InAl3As2Sb2 (space group P3m1), (11-20) surface, 10.6 Å film / SCAN / E_vac − E_CBM: 3.89 eV
Rb2AgNbS4, (010) film, about 14 Å thick / vdW-DF-cx / E_vac − E_CBM: 2.95 eV
BaSrAs2 (10-11) surface (space group P-62m), half a plane of Sr termination above BaAs, from the bulk band edges / HSE06 hybrid DFT / E_vac − E_CBM: 2.18 eV
L-SbOF (101) surface, F termination above Sb, from the bulk band edges / HSE06 hybrid DFT / E_vac − E_CBM: 1.83 eV
ZrTiF6 (01-12) surface (space group R-3m), F termination above ZrTiF4, from the bulk band edges / HSE06 hybrid DFT / E_vac − E_CBM: 2.52 eV
Ir4Ge5 (space group P-4c2), (100) surface, ending in Ge over Ge and 4 Ir, from the bulk band edges / HSE06 hybrid DFT / E_vac − E_CBM: 4.08 eV
Mg4P6ON12 (110) surface (space group I-43m), half a plane of P termination above 2 N, from the bulk band edges / HSE06 hybrid DFT / E_vac − E_CBM: 2.07 eV
VOF (001) surface (space group P4_12_12), 6.1 Å film / DFT (PBEsol) / E_vac − E_CBM: 3.67 eV